DFT results

| crystal | symmetry | system | functional | remark | result |
|---|---|---|---|---|---|
| BaPd₂InSb | P4/nmm, no. 129 | - | r2SCAN+rVV10 | - | resistivity times mean free path along worst axis 100 ×10⁻¹⁶ Ω m² |
| Al₂HfO₅ glass | - | hafnium-site vanadium | HSE06 | this method missed its lab check; a learned potential made the glass | standard deviation over sites of the vertical level above valence band (charge +1 to 0) 0.70 eV; standard deviation over sites of the vertical level above valence band (charge 0 to +1) 0.16 eV; standard deviation over sites of the vertical level above valence band (charge 0 to -1) 0.52 eV; standard deviation over sites of the vertical level above valence band (charge -1 to 0) 0.19 eV; standard deviation over sites of the vertical level above valence band (charge -2 to -1) 0.24 eV |